Simulation summary

r²SCAN+rVV10 gives Na3ScSb2Te6 (C2/m) an average Bader charge of Na of 0.85 e, an average Bader charge of Sc of 1.71 e, an average Bader charge of Sb of 0.74 e and an average Bader charge of Te of -0.95 e.

DFT (r2SCAN) gives Y2Cu4Ga3Sn (#115) an average Bader charge of Y of 1.72 e, an average Bader charge of Cu of -0.59 e, an average Bader charge of Ga of -0.31 e and an average Bader charge of Sn of -0.17 e.

r²SCAN+rVV10 predicts that Rb3Mg2US6 (#12) has an average Bader charge of Rb of 0.79 e, an average Bader charge of Mg of 1.71 e, an average Bader charge of U of 2.21 e and an average Bader charge of S of -1.34 e.

r²SCAN+U predicts that Ra2VSi2O8 (#100) has an average Bader charge of Ra of 1.70 e, an average Bader charge of V of 2.17 e, an average Bader charge of Si of 3.31 e and an average Bader charge of O of -1.52 e.

DFT (r2SCAN) gives Na4WO5 (#2) an average Bader charge of Na of 0.87 e, an average Bader charge of W of 3.08 e and an average Bader charge of O of -1.31 e.

r²SCAN+rVV10 predicts that Rb2TiSe3 (#2) has an average Bader charge of Rb of 0.82 e, an average Bader charge of Ti of 1.67 e and an average Bader charge of Se of -1.10 e.

DFT (r2SCAN) gives V3CSb (#63) an average Bader charge of V of 1.01 e, an average Bader charge of C of -1.92 e and an average Bader charge of Sb of -1.10 e.

r²SCAN+rVV10 gives C7H8BrNO2S (P21/c) an average Bader charge of C of 0.00 e, an average Bader charge of H of 0.14 e, an average Bader charge of O of -1.40 e, an average Bader charge of N of -1.41 e, an average Bader charge of S of 3.13 e and an average Bader charge of Br of -0.09 e.

DFT (r2SCAN) gives Mo2CoB2 (#71) an average Bader charge of Mo of 0.84 e, an average Bader charge of Co of -0.25 e and an average Bader charge of B of -0.72 e.

DFT (r2SCAN) predicts that YIr6Si4 (#187) has an average Bader charge of Y of 1.84 e, an average Bader charge of Ir of -1.12 e and an average Bader charge of Si of 1.22 e.

r²SCAN+U+rVV10 predicts that V3TeCl7 (#156) has an average Bader charge of V of 1.63 e, an average Bader charge of Te of -0.49 e and an average Bader charge of Cl of -0.63 e.

DFT (r2SCAN) predicts that V3CoRh2 (Cmmm) has an average Bader charge of V of 0.98 e, an average Bader charge of Co of -0.74 e and an average Bader charge of Rh of -1.11 e.

DFT (r2SCAN) predicts that Pt7Ag5 (Pmm2) has an average Bader charge of Pt of -0.15 e and an average Bader charge of Ag of 0.21 e.

DFT (r2SCAN) predicts that CuMgScS3 (P21/m) has an average Bader charge of Cu of 0.34 e, an average Bader charge of Mg of 1.72 e, an average Bader charge of Sc of 1.84 e and an average Bader charge of S of -1.30 e.

r²SCAN+U gives CoGa2TeO6 (#15) an average Bader charge of Co of 1.42 e, an average Bader charge of Ga of 1.95 e, an average Bader charge of Te of 2.43 e and an average Bader charge of O of -1.29 e.

DFT (r2SCAN) gives Mg6AuSn2 (#71) an average Bader charge of Mg of 1.48 e, an average Bader charge of Au of -3.37 e and an average Bader charge of Sn of -2.77 e.

DFT (r2SCAN) predicts that SrFePdAl5 (Imm2) has an average Bader charge of Sr of 1.35 e, an average Bader charge of Fe of -2.96 e, an average Bader charge of Pd of -3.42 e and an average Bader charge of Al of 1.01 e.

r²SCAN+rVV10 predicts that Ca2SnSe4 (#55) has an average Bader charge of Ca of 1.50 e, an average Bader charge of Sn of 1.40 e and an average Bader charge of Se of -1.10 e.

r²SCAN+U+rVV10 predicts that α-CrF4 (#136) has an average Bader charge of Cr of 2.32 e and an average Bader charge of F of -0.58 e.

DFT (r2SCAN) predicts that Hf3B3C (Cmcm) has an average Bader charge of Hf of 1.75 e, an average Bader charge of B of -1.02 e and an average Bader charge of C of -2.20 e.

DFT (r2SCAN) predicts that Li3CaMnN3 (#148) has an average Bader charge of Li of 0.86 e, an average Bader charge of Ca of 1.48 e, an average Bader charge of Mn of 1.20 e and an average Bader charge of N of -1.75 e.

DFT (r2SCAN) gives Mn12P7 (#174) an average Bader charge of Mn of 0.64 e and an average Bader charge of P of -1.09 e.

r²SCAN+rVV10 predicts that La4SnAs2Se (#10) has an average Bader charge of La of 1.60 e, an average Bader charge of Sn of -1.61 e, an average Bader charge of As of -1.71 e and an average Bader charge of Se of -1.39 e.

DFT (r2SCAN) predicts that CeAuZn (#62) has an average Bader charge of Ce of 1.47 e, an average Bader charge of Au of -1.39 e and an average Bader charge of Zn of -0.08 e.

DFT (r2SCAN) gives Zr2Cu2SnSiAs2 (#115) an average Bader charge of Zr of 1.56 e, an average Bader charge of Cu of 0.10 e, an average Bader charge of Sn of -0.35 e, an average Bader charge of Si of -0.75 e and an average Bader charge of As of -1.11 e.

DFT (r2SCAN) gives Sr2RhCu3Sn4 (#115) an average Bader charge of Sr of 1.40 e, an average Bader charge of Rh of -0.89 e, an average Bader charge of Cu of -0.40 e and an average Bader charge of Sn of -0.18 e.

DFT (r2SCAN) gives Zr4CoCu (#124) an average Bader charge of Zr of 0.77 e, an average Bader charge of Co of -1.75 e and an average Bader charge of Cu of -1.32 e.

DFT (r2SCAN) predicts that PaPu2Zn6 (R-3m) has an average Bader charge of Pa of 0.98 e, an average Bader charge of Pu of 0.74 e and an average Bader charge of Zn of -0.41 e.

DFT (r2SCAN) predicts that Ca2MgIrO6 (C2/m) has an average Bader charge of Ca of 1.62 e, an average Bader charge of Mg of 1.76 e, an average Bader charge of Ir of 2.29 e and an average Bader charge of O of -1.21 e.

r²SCAN+rVV10 gives BaMg2Cl6 (#162) an average Bader charge of Ba of 1.66 e, an average Bader charge of Mg of 1.74 e and an average Bader charge of Cl of -0.86 e.

DFT (r2SCAN) predicts that BaSr2In4 (#71) has an average Bader charge of Ba of 1.21 e, an average Bader charge of Sr of 1.31 e and an average Bader charge of In of -0.96 e.

r²SCAN+rVV10 predicts that Cs2KZrCl6 (#225) has an average Bader charge of Cs of 0.89 e, an average Bader charge of K of 0.84 e, an average Bader charge of Zr of 2.07 e and an average Bader charge of Cl of -0.78 e.